When Pt4CuAl3 in P4/mmm, tetragonal is calculated with r2SCAN, the unit cell volume (8 atoms) is 113.0 Å³.
We ran r2SCAN on BeZnPb2N4 in I-4 and found that its unit cell volume is 211.6 Å³ and its number of atoms in the cell is 16.
When AlB2P2As in P3m1, trigonal is calculated with PBEsol, the unit cell volume is 87.00 Å³ and the number of atoms in the cell is 6.
When Hg3Zn2SeTe4 in Imm2, orthorhombic is calculated with PET-OMAD-S (machine-learned potential), the unit cell volume is 612.1 Å³ and the number of formula units Z is 2.
We ran SevenNet-0 (machine-learned potential) on GdGa3O6 in C2/m and found that its unit cell volume is 258.9 Å³, its number of formula units Z is 2 and its volume per atom is 12.95 Å³.
When spinel MgRh2O4 is calculated with MACE-MPA-0 (machine-learned potential), the unit cell volume (Z = 8) is 649.6 Å³ and the volume per atom is 11.60 Å³.
We ran PBE on YSiGeNbSe8 in I-4m2, tetragonal and found that its unit cell volume is 636.7 Å³ and its number of formula units Z is 2.
We ran PBEsol on CuSn in P21/m, monoclinic and found that its unit cell volume (4 atoms) is 71.11 Å³ and its volume per atom is 17.78 Å³.
When Li2FeScO4 in Imma, orthorhombic is calculated with r2SCAN+U, the unit cell volume (Z = 4) is 308.8 Å³.
When MnFeCo3Pd3 in R-3m, rhombohedral is calculated with PET-OMat-S (machine-learned potential), the unit cell volume (hexagonal axes, Z = 3) is 316.3 Å³.
We ran PBE on Au3CuSb4 in P2/m, monoclinic and found that its unit cell volume (Z = 1) is 186.0 Å³ and its volume per atom is 23.26 Å³.
We ran r2SCAN on Zr3Fe4Ge2 in P-62m, hexagonal and found that its unit cell volume is 145.0 Å³ and its number of atoms in the cell is 9.
We ran PET-OMAD-S (machine-learned potential) on HfN in F-43m and found that its unit cell volume is 115.0 Å³, its number of atoms in the cell is 8 and its volume per atom is 14.37 Å³.
We ran AM05 on IrRhPt4Al4 in C2/m, monoclinic and found that its unit cell volume is 298.2 Å³ and its number of formula units Z is 2.
When Pb3Sn3S2Te4 in P4mm, tetragonal is calculated with LDA, the unit cell volume is 355.2 Å³, the number of formula units Z is 1 and the volume per atom is 29.60 Å³.
We ran MACE-MPA-0 (machine-learned potential) on La2Mn2O5 in Pbam, orthorhombic (remark: doubtful: it relaxed to a cell whose proportions differ from the given one's by over 8%) and found that its unit cell volume (18 atoms) is 276.6 Å³ and its volume per atom is 15.37 Å³.
When CoPtNiSi3 in R3m, rhombohedral is calculated with PET-OMat-S (machine-learned potential), the unit cell volume (hexagonal axes, 18 atoms) is 250.0 Å³.
We ran PBEsol on CSi3 in P3m1, trigonal and found that its unit cell volume is 58.12 Å³, its number of formula units Z is 1 and its volume per atom is 14.53 Å³.
When Pb3C2Ge in I-4m2 is calculated with PET-OMat-S (machine-learned potential), the unit cell volume is 283.7 Å³ and the number of formula units Z is 2.
When TaNbAsP in Imm2, orthorhombic is calculated with PBE, the unit cell volume is 134.5 Å³, the number of atoms in the cell is 8 and the volume per atom is 16.81 Å³.
We ran r2SCAN on CaMgSnSiP4 in Pc, monoclinic and found that its unit cell volume is 385.8 Å³ and its number of atoms in the cell is 16.
When W2BeB in Amm2 is calculated with r2SCAN, the unit cell volume (8 atoms) is 86.32 Å³ and the volume per atom is 10.79 Å³.
When orthorhombic NiGe in Pnma is calculated with PBEsol, the unit cell volume (8 atoms) is 104.9 Å³.
We ran PBE on Ca5As3H in P63/mcm and found that its unit cell volume (18 atoms) is 417.0 Å³.